1. orthorhombic LaGaO3(010) slab (#62): r²SCAN (remark: on (010), nearest to O) r2SCAN H2(g) dissociative chemisorption barrier 0.54 eV, ΔE‡_diss(H2*, r²SCAN) 0.66 eV, energy of the H2 dissociation transition state with the r2SCAN functional 0.54 eV